First-principles data

Sr2Ag15Zn2 (space group R-3m, No. 166) by DFT-r2SCAN -> reflectance (λ = 450 nm) 81 %, reflectance (λ = 550 nm) 84 %, reflectance (λ = 633 nm) 86 %, reflectance (λ = 650 nm) 86 %
Hf2ZrSSe5 (space group Cm, No. 8) by PET-OMAD-S+D3(BJ) (machine-learned potential) -> incompressibility 44 GPa
Bi2Ge2S5 (space group P-3m1, No. 164), holes by r2SCAN + spin-orbit coupling (remark: The undoped crystal's own electrons and holes change the coefficient by 10 μV/K or more up to 10¹⁹ per cm³ at 600 K and up to 10²⁰ at 900 K, and the second set's often at heavier doping and lower temperature too. Those values hang on the gap, and on giving electrons and holes the same relaxation time. r2SCAN usually makes a gap too narrow. HSE06 gives these bands a gap of 0.62 eV) -> maximum PF/τ at room temperature 20 ×10¹⁰ W/(m K² s), maximum PF/τ at 600 K 41 ×10¹⁰ W/(m K² s)
Fe2PdSb6 (space group P2_1, No. 4), double counting: fixed, bands: r2scan, kelvin: 600 by r2SCAN+DMFT at 600 K with a fixed double counting, paramagnetic -> E_g (DMFT, paramagnetic) 0.0 eV, maximum persistent local moment μ_loc (one Cartesian component, paramagnetic DMFT) 0.63 μ_B, highest DMFT-calculated instantaneous local moment along the quantization axis 1.73 μ_B